[PBEsol] Ti2MoSi6 [C222, orthorhombic]: λ = 0.203, electronic mean free path at T = 300 K = 15.23 nm
[r2SCAN+rVV10] MoSe0.233Te1.767 [P63/mmc], random alloy: average molybdenum–selenium nearest-neighbour (NN) separation = 2.54 Å, average molybdenum–tellurium nearest-neighbour (NN) separation = 2.72 Å
[r2SCAN] K3BeF5 [I4/mcm, tetragonal]: V_zz at the Be nucleus = -0.03 ×10²¹ V/m², Be quadrupolar asymmetry parameter η_Q = 0.00, absolute value of eQV_zz/h at the beryllium nucleus = 0.038 MHz, highest NQR transition frequency for Be = 0.019 MHz
[LDA] RbAgTe [P-6m2, hexagonal]: frequency of the lowest Γ-point optical mode (negative values denote imaginary frequencies) = 63.07 cm^-1
[PBEsol] Zn4SSeTe2 [P-42m, tetragonal]: bulk modulus B = 59 GPa
[r2SCAN+rVV10] Tl3AlS3 [P2_1/c, monoclinic]: energy above the hull (EAH) = 22 meV atom⁻¹, cohesive energy = 3.62 eV per atom, ρ_calc = 6.56 g/cm3, ΔH_f (incl. SOC) = -0.695 eV per atom
[r2SCAN] Sc2CoPd [P4/mmm, tetragonal]: electronic density of states at the Fermi level N(E_F) = 0.48 per eV per atom
[RPBE] Ti4CN3 [R-3m], (01-18) surface, slab: large: RPBE ΔE_ads(*O) = -0.40 eV
[hybrid HSE06, Reuss's bound at 300 K] CrZrV2O6 [R3, rhombohedral]: Reuss bound on the bulk modulus at 300 K calculated with the HSE06 hybrid functional = 195.3 GPa
[r2SCAN] LiCdInSe3 [Cm, monoclinic], +2% biaxial strain in the (010) plane: energy difference ΔE with respect to the unstrained lattice = 4.439 meV atom⁻¹, mean in-plane stress (negative in compression) = 1.294 GPa
[r2SCAN] Ti4NiPd [P4/mmm], (101) surface, ending in 2 Ti over NiPd: workfunction = 3.21 eV
[r2SCAN] CuAg2 [I4/mmm, tetragonal]: resistivity–mean free path product along the worst axis = 9.79 ×10⁻¹⁶ Ω m²
[r2SCAN] Ta2V3Si3 [I4cm], (211) surface: surface formation energy = 2.77 J m-2
[HSE06] Cu2P [Fm-3m, cubic]: mean atomic volume = 13.8 Å³ per atom
[r2SCAN] Tm2RuB6 [Pbam, orthorhombic] (remark: metallic, and in good metals electrons carry most of the heat): bulk-to-shear modulus ratio = 1.08, longitudinal speed of sound = 7.35 km s⁻¹, transverse wave speed c_T = 4.73 km s⁻¹, average speed of sound = 5.20 km s⁻¹, θ_Debye = 711 K, κ_L,min = 2.0 W/m·K
[r2SCAN+rVV10] K3NpPu3Se8 [R-3m, rhombohedral]: site-resolved magnetic moment (Np) = 3.13 μB, site-resolved magnetic moment (Pu) = 4.82 μB
[r2SCAN+rVV10] C14H15ClN2O [P-1, triclinic]: absolute value of eQV_zz/h at the chlorine nucleus = 5.27 MHz, highest NQR transition frequency for Cl = 2.79 MHz
[HSE06] (001) CsHgBrI2 surface [P2_1/m, monoclinic], 8.2 Å film: surface formation energy = 0.04 J m-2
[r2SCAN+rVV10] Mg6RhBi2 [Immm, orthorhombic]: NN Mg–Rh separation = 2.59 Å, NN Mg–Bi separation = 3.00 Å
[HSE06] NaBa2ReO6 [Fm-3m], (100) surface, ending in O over 2 Ba, from the bulk band edges: surface ionization energy = 5.75 eV
[r2SCAN shifted to the HSE06 gap] Cu2MgS2 [P-3m1, trigonal]: calculated onset–gap separation (E_onset − E_gap) = 0.12 eV, direct absorption onset at α = 10 μm⁻¹ = 3.23 eV, direct absorption coefficient at 589 nm = 0.00 per μm, ideal solar cell efficiency for a 0.5 μm thick absorber with direct absorption only = 15.7 %
[PBEsol] Fe4CoPd2Ni [I4/mmm, tetragonal], +2.4% biaxial strain in the (001) plane: strain perpendicular to the (001) plane = -2.830 %
[r2SCAN+rVV10] C2/c Ta2O5(100) on P-6m2 WN(0001) (remark: this method missed its lab check): out-of-plane ε_∞ of the film = 5.12
[r2SCAN+D3(BJ)] Te2PtS6 [C2/m]: mean atomic volume = 23.7 Å³ per atom
[r2SCAN] TaPd6Pt [I4/mmm, tetragonal]: real part ε_1 of the complex permittivity for 633 nm light = -8.6, imaginary part of the dielectric function at 633 nm = 31
[r2SCAN] Sc2CuN [Cmcm]: reflectance at a wavelength of 450 nm = 38 %, reflectance at a wavelength of 550 nm = 40 %, reflectance at a wavelength of 633 nm = 43 %, reflectance at a wavelength of 650 nm = 44 %
[HSE06] Ba3Al2MoO8 [P-3m1, trigonal]: calculated E_gap = 1.69 eV
[PBE0] Cr2GeC MAX phase [P63/mmc] (remark: in its own antiferromagnetic order): total magnetic moment per atom = 0.00 μB/atom
[r2SCAN] ScAuGe [Pnma, orthorhombic]: V_zz at the Sc nucleus = -1.16 ×10²¹ V/m², Sc quadrupolar asymmetry parameter η_Q = 0.66, absolute value of eQV_zz/h at the scandium nucleus = 6.18 MHz, highest NQR transition frequency for Sc = 1.26 MHz, V_zz at the Ge nucleus = 8.53 ×10²¹ V/m², Ge quadrupolar asymmetry parameter η_Q = 0.39
[r2SCAN] Ca6Mg3In [P2_1/m, monoclinic]: V_zz at the In nucleus = 5.02 ×10²¹ V/m², In quadrupolar asymmetry parameter η_Q = 0.86, absolute value of eQV_zz/h at the indium nucleus = 93.7 MHz, highest NQR transition frequency for In = 14.6 MHz
[PBEsol] Ti4WCu3 [P4/mmm]: ΔE_f = -0.06 eV per atom
[r2SCAN+rVV10 with HSE06 band edges] 1L-MgCl2/1L-GeSe (remark: this method failed a lab check: barrier for holes): barrier height for holes going from GeSe to MgCl2 = 4.24 eV